## CaGe₄O₉ (C2)
HSE06 results
volume of the conventional unit cell (Z = 2): 340.2 Å³

## α-CuInSe₂
r²SCAN+rVV10 results
unit cell volume: 387.4 Å³
number of formula units Z: 4

## As₉Mn₈Na₁₁O₄ (P2)
r2SCAN results
cell volume V: 631.0 Å³
number of formula units Z: 1

## CuLaOTe (P4/nmm)
HSE06 results
unit cell volume: 164.3 Å³
number of atoms in the cell: 8
volume per atom: 20.54 Å³

## ordered AlAs₀.₈Sb₀.₂ (Cm)
MACE-MPA-0 (machine-learned potential) results
unit cell volume (20 atoms): 488.5 Å³
volume per atom: 24.43 Å³

## BaMo₂O₆ (P3̄1m)
PBEsol results
cell volume V (Z = 1): 135.3 Å³

## Hf2SeTe3 (Pm)
PBEsol results
cell volume: 167.7 Å³
number of atoms in the cell: 6

## F₆In₂Ti (Fm3̄m)
r²SCAN+rVV10 results
unit cell volume (36 atoms): 602.6 Å³

## BiScTe (P4/nmm)
r2SCAN results
volume of the unit cell: 164.9 Å³
number of atoms in the cell: 6

## ZnTlAs3O6 (R3)
OFR2 results
unit cell volume (hexagonal axes, Z = 3): 566.8 Å³

## O₄TiV (Cmmm)
PBEsol results
unit cell volume (Z = 2): 120.4 Å³
volume per atom: 10.03 Å³

## NbO₈Ti₃ (P2/m)
MACE-MPA-0 (machine-learned potential) results
unit cell volume (Z = 1): 133.6 Å³
volume per atom: 11.13 Å³